First-principles data

Task: estimate the r2SCAN result for rhombohedral Hf1 Zn3 (R-3m).
Answer: Drude plasma energy ħΩ_p 3.89 eV, rms band velocity at the Fermi level 5.06 ×10⁵ m/s, figure of merit ρ_0λ 18.0 ×10⁻¹⁶ Ω m², smallest intraband plasma frequency 3.87 eV, ħω_p (max) 3.92 eV and product of resistivity and electron mean free path along the most favourable axis 17.0 ×10⁻¹⁶ Ω m²

Task: estimate the r2SCAN result for the lithium-beryllium pair (Li_i–Be_Ga) in gallium nitride.
Answer: pair binding energy (Be_Ga′ + Li_i^{•} → (Be_Ga–Li_i)^{×}, positive if bound) 0.84 eV

Q: What does r2SCAN give for ZrTiAs2 (P63mc)?
A: The worst-axis resistivity scaling figure of merit ρ_0 × λ is 36.3 ×10⁻¹⁶ Ω m².

Q: What does r2SCAN give for a neutral Fe vacancy in Fe6Ga (R-3m) (Fe-rich)?
A: The ΔE_f is 1.28 eV.

Task: estimate the DSH result for molybdenum replacing magnesium (Mo_Mg) (4-fold site) in hexagonal magnesium boron nitride (P63/mmc) (1 out of 24).
Answer: theoretical width of the largest electronic gap close to E_F 2.738 eV, theoretical energy of the lowest unoccupied state relative to the highest occupied state 2.738 eV, net μ_spin per cell 2 Bohr magnetons and maximum spin magnetic moment on a single atom 1.491 Bohr magnetons

Task: estimate the r2SCAN+rVV10 shifted to the HSE06 gap result for hexagonal barium oxide (P63/mmc).
Answer: zero-frequency electronic refractive index 1.84, electronic part of the relative permittivity (ε_el) 3.39, refractive index n (λ = 589 nm) 1.88, long-wavelength Δn 0.061, Δn(589 nm) 0.069 and Abbe number V_d 27
Experiment gives BaO (Fm-3m) a refractive index of 1.98 (at 589 nm, made by fusion) and an electronic permittivity of 3.9 (square of refractive index).

Task: estimate the r2SCAN+rVV10 result for orthorhombic Ag2 Rb2 Te4 V1 (C222).
Answer: V NQCC (absolute value) 4.44 MHz, max. NQR freq. (V) 0.949 MHz, electric field gradient (EFG) V_zz at tellurium nuclei 7.56 ×10²¹ V/m² and EFG asymmetry (Te) 0.75

Task: estimate the r2SCAN+rVV10 with HSE06 band edges result for HfS2/MoSeS bilayer (remark: this method failed a lab check: barrier for holes).
Answer: valence band step from the top layer to the bottom layer 0.574 eV

Task: estimate the PBEsol result for tetragonal Ba1 Bi1 I1 O2 (I4mm) (remark: without LO-TO splitting).
Answer: highest optical phonon frequency at Γ 392 cm-1

Q: What does r2SCAN give for spinel mercury chromium sulfide?
A: The absolute difference between majority- and minority-spin VBM energies is 0.08 eV and the energy of the other spin channel's band edge above the conduction band minimum is 0.95 eV.

Task: estimate the TASK result for tetragonal Al1 Mo2 Sb3 (P-4m2).
Answer: net spin moment 0.28 μB/atom

Task: estimate the r2SCAN+rVV10 result for trigonal Ni1 Se1 Te1 (P3m1).
Answer: modulus of elasticity in shear 28 GPa and modulus of elasticity 72 GPa

Task: estimate the r2SCAN result for hexagonal Co3 Fe1 Zr2 (P63/mmc).
Answer: Bader volume averaged over Zr sites 14.0 Å³, Bader volume averaged over Fe sites 13.5 Å³ and Bader volume averaged over Co sites 14.6 Å³

Task: estimate the r2SCAN+rVV10 result for GeTeBr (C2/m).
Answer: ⟨q_Bader⟩(Ge) 0.56 e, ⟨q_Bader⟩(Te) -0.05 e and ⟨q_Bader⟩(Br) -0.51 e

Task: estimate the HSE06 + SOC result for electrons in ZnTiTeO6 (P-31c).
Answer: maximum power factor per unit relaxation time (PF/τ) at 300 K 9.6 ×10¹⁰ W/(m K² s), maximum power factor per unit relaxation time (PF/τ) at 600 K 20 ×10¹⁰ W/(m K² s) and maximum power factor per unit relaxation time (PF/τ) at 900 K 26 ×10¹⁰ W/(m K² s)

Task: estimate the r2SCAN+rVV10 result for orthorhombic Mg1 P2 Ra2 (Cmc21).
Answer: effective mass of electrons 0.23 m_0

Task: estimate the r2SCAN shifted to the HSE06 gap result for trigonal Bi1 F6 Li1 Rb1 (P-31c).
Answer: zero-frequency electronic refractive index 1.52, electronic part of the relative permittivity (ε_el) 2.31, refractive index n (λ = 589 nm) 1.55 and long-wavelength Δn 0.027

Q: What does r2SCAN+rVV10 give for a self-trapped electron polaron in emplectite (BiCuS2) (remark: no self-trapped carrier was found)?
A: The stabilisation energy of the self-trapped state is 0.00 eV.

Q: What does r2SCAN+rVV10 give for trigonal Ca2 P2 Sr1 (P-3m1)?
A: The root-mean-square displacement of Sr along one axis at 0 K is 0.046 Å, the root-mean-square displacement of Ca along one axis at 0 K is 0.053 Å and the root-mean-square displacement of P along one axis at 0 K is 0.055 Å.

Q: What does r2SCAN+rVV10 with HSE06 band edges give for Br on Se's site in monoclinic As2Se3 (P21/c) (site 4e at 0.13 0.62 0.6, in the growth that favours it most)?
A: The formation energy with the Fermi level at midgap is 1.37 eV.

Task: estimate the r2SCAN result for monoclinic La3 N6 Ta1 Y2 (C2/m).
Answer: single-crystal elastic constant C44 104 GPa, single-crystal elastic constant C55 108 GPa, single-crystal elastic constant C66 101 GPa, single-crystal elastic constant C15 -4.3 GPa, single-crystal elastic constant C25 3.0 GPa and single-crystal elastic constant C35 0.9 GPa

Task: estimate the vdW-DF3-opt2 result for rhombohedral molybdenum disulphide.
Answer: E_f -0.97 eV/atom
In experiments on MoS2 (P63/mmc), the formation enthalpy is -65.8 kcal/mol (298 K, crystalline, fluorine bomb calorimetry).

Q: What does r2SCAN give for monoclinic Ba2 Pd6 Sb1 Sn1 (C2/m)?
A: The electric field gradient (EFG) V_zz at antimony nuclei is 9.47 ×10²¹ V/m², the EFG asymmetry (Sb) is 0.54, the Sb NQCC (absolute value) is 124 MHz and the max. NQR freq. (Sb) is 35.5 MHz.

Q: What does r2SCAN give for RuRhZnSb (F-43m)?
A: The shortest Rh–Zn distance is 2.69 Å, the shortest Ru–Sb distance is 2.69 Å and the shortest Ru–Zn distance is 2.69 Å.